Simulation summary

- ordered Mg₀.₈Zn₀.₂Se in R3m, Na atom occupying a Zn lattice site (Na_Zn): r2SCAN+rVV10, against HSE06's band edges defect's acceptor level, above the valence-band top 0.97 eV, defect's deepest level, from the nearer band edge 0.97 eV
- CuCdAlS₃ in Cm, Cr atom occupying an Al lattice site (Cr_Al): r2SCAN, against HSE06's band edges defect's acceptor level, above the valence-band top 1.30 eV, defect's deepest level, from the nearer band edge 0.63 eV, peak of the defect's emission 1.00 eV, defect's classical barrier to capture 0.84 eV